First-principles data

Task: estimate the r2SCAN result for α-tin [Fd-3m].
Answer: calculated band-gap energy (incl. SOC) 0.00 eV
Experimentally, Sn (Fd-3m) has a band gap of 0.0 eV (α, 300 K).

Task: estimate the r2SCAN result for HfCoNiAl [F-43m].
Answer: calculated band-gap energy (incl. SOC) 0.00 eV

Q: What does HSE06 give for YbPb2P2 [R-3m]?
A: The calculated band-gap energy (incl. SOC) is 0.00 eV.

Task: estimate the HSE06 result for Ba2GeBiAs [P2_1/m].
Answer: calculated band-gap energy (incl. SOC) 0.00 eV

Q: What does r2SCAN give for TiTa2Fe8Al [P3m1]?
A: The calculated band-gap energy (incl. SOC) is 0.00 eV.

Q: What does HSE06 give for GaAl16As15S48 [Cm]?
A: The calculated band-gap energy (incl. SOC) is 1.96 eV.

Q: What does r2SCAN give for Sc3Sn [Pmmn]?
A: The calculated band-gap energy (incl. SOC) is 0.00 eV.

Task: estimate the r2SCAN result for Ta2CuSi [Amm2].
Answer: calculated band-gap energy (incl. SOC) 0.00 eV

Q: What does HSE06 give for the random-alloy phase of ZnGexSi1−xAs2 (x = 0.25) [I-42d]?
A: The calculated band-gap energy (incl. SOC) is 1.70 eV.

Task: estimate the r2SCAN result for La3Pd4Sn4 [Immm].
Answer: calculated band-gap energy (incl. SOC) 0.00 eV

Task: estimate the r2SCAN result for Yb3BiRu4O14 [R-3m].
Answer: calculated band-gap energy (incl. SOC) 0.00 eV

Q: What does r2SCAN give for CaRh2Bi2 [P2_1/m]?
A: The calculated band-gap energy (incl. SOC) is 0.00 eV.

Q: What does HSE06 give for the random-alloy phase of CuInxRh1−xO2 (x = 0.233) [R-3m]?
A: The calculated band-gap energy (incl. SOC) is 2.47 eV and the calculated bowing parameter b of the energy gap is 2.02 eV.

Task: estimate the r2SCAN result for SrCu3Sn2 [C2/m].
Answer: calculated band-gap energy (incl. SOC) 0.00 eV

Task: estimate the r²SCAN+rVV10 result for KAgPuSeS2 [P2_1/m].
Answer: calculated band-gap energy (incl. SOC) 0.00 eV

Task: estimate the r²SCAN+rVV10 result for AgPdTe3 [P-1].
Answer: calculated band-gap energy (incl. SOC) 0.00 eV